Within r2SCAN+U, Ba<sub>3</sub>Er<sub>2</sub>Cu<sub>2</sub>PtO<sub>10</sub> (C2/m) is found to have a largest local spin moment inside an atomic sphere, neglecting 4f moments of 0.63 μ_B.